Simulation summary

HeZn6O6 (Pm-3) was studied in r2SCAN + spin-orbit coupling, where its spin-orbit split-off energy equals 0.029 eV, its SOC-induced valence-band spin splitting equals 0.00 meV, its valence-band spin-splitting coefficient α equals 0.00 eV Å, its spin-splitting energy ΔE (CB) equals 0.00 meV and its spin-splitting parameter α of the conduction band equals 0.00 eV Å.
Within r2SCAN+rVV10 shifted to the HSE06 gap, C7H4CuNS2 (I-4) is found to have a direct absorption edge (α = 1 μm⁻¹) of 3.28 eV, a computed offset of the absorption onset above the band gap of 0.03 eV, a direct absorption edge (α = 10 μm⁻¹) of 3.33 eV, an absorption coefficient at 589 nm from direct transitions of 0.00 per μm and an ideal solar conversion efficiency of a 0.5 micron thick PV cell without phonon-assisted absorption of 2.3 %.
Ba2Pt6ZnAs (C2/m) was studied in r²SCAN, where its Drude plasma energy ħΩ_p equals 3.05 eV, its rms electron group velocity at E_F equals 4.55 ×10⁵ m/s, its ρ_0λ product equals 27.1 ×10⁻¹⁶ Ω m², its ħω_p,min equals 1.85 eV, its maximum plasma frequency equals 3.59 eV and its product of bulk resistivity and mean free path (ρ_0λ) along the optimal axis equals 20.8 ×10⁻¹⁶ Ω m².
R-3m LiPb(01-12) on Pm-3m Ti3InN(110) was studied in r2SCAN+rVV10, where its work of separation W_sep equals 2.42 J/m², its shortest nearest-neighbor distance across the interface equals 2.89 Å and its contact potential difference (CPD) equals 0.19 eV.
SrC8 (Fddd) was studied in r²SCAN, where its ΔH_f equals -0.06 eV per atom.
MAX-phase Ta2GaC (+1.2% isotropic strain within the (0001) plane) was studied in AM05, where its average volume per atom equals 14.1 A^3/atom.
Within r²SCAN, CaBiO(PO4) (P-1) is found to have a Froehlich coupling parameter of the electron polaron of 3.93, an electron polaron binding energy E_p of 237 meV, an electron effective mass including polaronic renormalisation of 3.9 m₀, a Frohlich coupling strength for holes of 4.40, a polaron binding energy E_p (holes) of 267 meV and a hole-polaron mass m_pol of 6.4 m₀.
N-type conduction in In4Te3 (Pnnm) was studied in r2SCAN + spin-orbit coupling (remark: The undoped crystal's own electrons and holes change the coefficient by 10 μV/K or more up to 10¹⁸ per cm³ at 600 K and up to 10¹⁹ at 900 K, and the second set's often at heavier doping and lower temperature too. Those values hang on the gap, and on giving electrons and holes the same relaxation time. r2SCAN usually makes a gap too narrow. HSE06 gives these bands a gap of 0.44 eV), where its maximum power factor divided by relaxation time at room temperature equals 11 ×10¹⁰ W/(m K² s), its maximum power factor divided by relaxation time at 600 K equals 32 ×10¹⁰ W/(m K² s) and its maximum power factor divided by relaxation time at 900 K equals 50 ×10¹⁰ W/(m K² s).
ordered ZnHf0.5Zr0.5N2 (P2/m) was studied in PBEsol (remark: doubtful), where its m_e* equals 0.57 m₀.
Within r²SCAN, Ta4GeC2Sb (P-6m2) is found to have a (ρλ)_max (worst transport axis) of 16.9 ×10⁻¹⁶ Ω m².
Within r²SCAN, Hf7SiO16 (P1) is found to have an average volume per atom of 11.2 A^3/atom.
Within r2SCAN+D3, Cs2KMnF6 (Fm-3m) is found to have a magnetization M of 0.40 Bohr magnetons per atom.
RbAuUTe3 (Cmcm) was studied in r2SCAN+rVV10, where its maximum integrated spin magnetization within an atomic sphere equals 2.18 Bohr magnetons and its energy difference E_non-AM − E_AM between the most stable non-altermagnetic and altermagnetic orders equals -14 meV per magnetic atom.
Within r²SCAN, YHf2Ru3 (P4/mmm) is found to have a real permittivity ε′ at 633 nm of 1.2 and an imaginary permittivity ε″ at 633 nm of 20.
Within r²SCAN, BaBiSnF7 (P21/c) is found to have a computed energy band gap of 4.47 eV.
Within r²SCAN, Ba3Pt4Ga4 (Cmcm) is found to have a Fermi-level DOS projected onto Ba 5d orbitals (per eV per Ba atom) of 0.44, a Fermi-level DOS projected onto Pt 5d orbitals (per eV per Pt atom) of 0.17, a Fermi-level DOS projected onto Ga 4s orbitals (per eV per Ga atom) of 0.049 and a Fermi-level DOS projected onto Ga 4p orbitals (per eV per Ga atom) of 0.42.
Within r²SCAN, LaNi6Si4 (P-6m2) is found to have an interband imaginary permittivity ε″ at 3 eV of 13 and an interband imaginary permittivity ε″ at 5 eV of 10.
Within r²SCAN, Ba2Cu3ZnF14 (C2/c) is found to have a modulus of rigidity of 25.1 GPa, an E of 67.6 GPa, a Poisson's ratio of 0.35, a density ρ of 5.23 g/cm³, an incompressibility K of 71.6 GPa and a universal elastic anisotropy index of 0.82.
Within r²SCAN, the Pd 3d core level of hexagonal Pd2Ge (P-62m) (reference: palladium, in space group 225) is found to have a core-electron binding energy (CEBE) measured from the Fermi level of 336.40 eV, a chemical shift of the core level of 1.32 eV, an initial-state component of the XPS chemical shift of 0.62 eV and a core-hole screening contribution to the binding energy shift of 0.70 eV.
Within revPBE, GdPd3 (Pm-3m) is found to have a cell length a of 4.180 Å. In experiments on GdPd3 (Pm-3m), a = 4.085 Å (304 K, X-ray diffraction).
Within r²SCAN, La2MgAg3Ga4 (P-4m2) is found to have a Drude plasma energy ħΩ_p of 4.68 eV, an rms electron group velocity at E_F of 6.09 ×10⁵ m/s, a ρ_0λ product of 14.3 ×10⁻¹⁶ Ω m², a ħω_p,min of 3.85 eV, a maximum plasma frequency of 5.04 eV and a product of bulk resistivity and mean free path (ρ_0λ) along the optimal axis of 12.5 ×10⁻¹⁶ Ω m².
K3UO4 (P2/c) was studied in r2SCAN+U, where its U-site μ_spin magnitude (incl. SOC) equals 0.81 Bohr magnetons.
Y2AgSn3 (Fmmm) was studied in r²SCAN, where its d_NN(Ag–Sn) equals 2.74 Å and its d_NN(Y–Sn) equals 3.24 Å.
Within r2SCAN with HSE06 band edges, La on Sr's site in Sr2TeF2 (I4/mmm) (in the growth that favours it most) is found to have a defect formation energy at the valence band maximum (q = +1) of -1.61 eV and a defect formation energy at the valence band maximum (q = -1) of 4.24 eV.